## hexagonal CdMgS₃Zn (space group P6₃mc)
HSE06 hybrid DFT results
unit cell volume (Z = 2): 272.0 Å³

## orthorhombic Nb₂O₅ (space group Pmmn)
PBE+D3(BJ) results
unit cell volume (14 atoms): 197.2 Å³

## orthorhombic Al₅Cu₇Hf (space group Imm2)
r2SCAN meta-GGA results
conventional cell volume (Z = 2): 350.0 Å³

## trigonal HfPtS₆V (space group P312)
vdW-DF-C09 results
unit cell volume: 171.6 Å³
number of formula units Z: 1

## cubic Cs₆F₂STe (space group Fm3̄m)
r2SCAN+D4 results
unit cell volume (Z = 4): 1505 Å³

## monoclinic Al₈C₃Sn₃ (space group C2/m)
DFT (PBEsol) results
conventional cell volume (28 atoms): 484.2 Å³

## orthorhombic AsBInP (space group Pmm2)
DFT-LDA results
cell volume V (4 atoms): 72.79 Å³

## trigonal AlGa₃P₄ (space group P3m1)
DFT (PBEsol) results
unit-cell volume: 161.6 Å³
number of formula units Z: 1

## wurtzite GaSb
DFT (PBEsol) results
conventional cell volume: 114.1 Å³
number of atoms in the cell: 4

## Sr6Lu2Al4O15 (space group C2)
r2SCAN meta-GGA results
unit cell volume: 761.4 Å³
number of atoms in the cell: 54

## Ca2IrCu3Sn4 (space group P-4m2)
r2SCAN meta-GGA results
unit cell volume: 211.7 Å³
number of formula units Z: 1

## HfCoGa (space group P-62m)
r2SCAN meta-GGA results
cell volume: 135.7 Å³
number of atoms in the cell: 9

## monoclinic Co₄Fe₄Mn₂PdPt (space group C2/m)
r2SCAN meta-GGA results
unit cell volume (24 atoms): 304.7 Å³

## cubic Ag₃Eu₃Sb₄ (space group I4̄3d)
PBE+U results
unit cell volume: 1118 Å³
number of formula units Z: 4

## Sn2ZrGeSi4O16 (space group Fmmm)
r2SCAN meta-GGA results
conventional cell volume: 942.2 Å³
number of formula units Z: 4
volume per atom: 9.815 Å³

## tetragonal Cu₂MoRu (space group P4/mmm)
DFT-LDA results
volume of the unit cell (4 atoms): 50.39 Å³